Calculated properties

Mg2Mn3TiS8 (C2/m, monoclinic) by r²SCAN → E above hull 62 meV atom⁻¹, cohesive energy of the solid 4.18 eV/atom, D(EF) 0.22 per eV per atom, band-structure Sommerfeld coefficient γ_band 7.3 mJ/(mol K²), ρ 3.12 g/cm^3
RhPd7Pt4 (P-3m1) by r²SCAN → E above hull 19 meV atom⁻¹, cohesive energy of the solid 4.75 eV/atom, D(EF) 1.57 per eV per atom, band-structure Sommerfeld coefficient γ_band 44.5 mJ/(mol K²), ρ 15.05 g/cm^3, formation energy with SOC -0.014 eV/atom
Ti3CrCo2 (P4/mmm, tetragonal) by r²SCAN → E above hull 27 meV atom⁻¹, cohesive energy of the solid 4.74 eV/atom, D(EF) 0.61 per eV per atom, band-structure Sommerfeld coefficient γ_band 8.58 mJ/(mol K²), ρ 6.36 g/cm^3
Sc2AgGa3 (Pmm2, orthorhombic) by r²SCAN → E above hull 7 meV atom⁻¹, cohesive energy of the solid 3.79 eV/atom, D(EF) 0.51 per eV per atom, band-structure Sommerfeld coefficient γ_band 7.20 mJ/(mol K²), ρ 6.26 g/cm^3
Sc5AgIn4 (P4/mmm) by r²SCAN → E above hull 17 meV atom⁻¹, cohesive energy of the solid 3.75 eV/atom, D(EF) 0.61 per eV per atom, band-structure Sommerfeld coefficient γ_band 14.3 mJ/(mol K²), ρ 6.01 g/cm^3
MgAg4As2 (R-3m, rhombohedral) by r²SCAN → E above hull 137 meV atom⁻¹, cohesive energy of the solid 2.77 eV/atom, D(EF) 0.09 per eV per atom, band-structure Sommerfeld coefficient γ_band 1.54 mJ/(mol K²), ρ 7.78 g/cm^3
TiVCo (Cmcm, orthorhombic) by r²SCAN → E above hull 43 meV atom⁻¹, cohesive energy of the solid 4.92 eV/atom, D(EF) 0.72 per eV per atom, band-structure Sommerfeld coefficient γ_band 5.07 mJ/(mol K²), ρ 6.56 g/cm^3
CrFeSb (F-43m) by r²SCAN → E above hull 182 meV atom⁻¹, cohesive energy of the solid 3.48 eV/atom, D(EF) 0.63 per eV per atom, band-structure Sommerfeld coefficient γ_band 4.41 mJ/(mol K²), ρ 6.95 g/cm^3, formation energy with SOC 0.087 eV/atom
Sc2Co21B6 (Fm-3m, cubic) by r²SCAN → E above hull 43 meV atom⁻¹, cohesive energy of the solid 5.17 eV/atom, D(EF) 0.85 per eV per atom, band-structure Sommerfeld coefficient γ_band 58.3 mJ/(mol K²), ρ 7.93 g/cm^3
La2TiPd4Sb3 (P-4m2, tetragonal) by r²SCAN → E above hull 93 meV atom⁻¹, cohesive energy of the solid 4.59 eV/atom, D(EF) 0.41 per eV per atom, band-structure Sommerfeld coefficient γ_band 9.6 mJ/(mol K²), ρ 8.37 g/cm^3, formation energy with SOC -0.923 eV/atom
Sc3Cu2Au (P-3m1) by r²SCAN → E above hull 12 meV atom⁻¹, cohesive energy of the solid 4.35 eV/atom, D(EF) 0.61 per eV per atom, band-structure Sommerfeld coefficient γ_band 8.70 mJ/(mol K²), ρ 7.12 g/cm^3, formation energy with SOC -0.486 eV/atom
La4BiSb2Te (P2/m, monoclinic) by r2SCAN+rVV10 → E above hull 0.0 meV atom⁻¹, cohesive energy of the solid 5.03 eV/atom, D(EF) 0.29 per eV per atom, band-structure Sommerfeld coefficient γ_band 5.52 mJ/(mol K²), ρ 6.75 g/cm^3, formation energy with SOC -1.580 eV/atom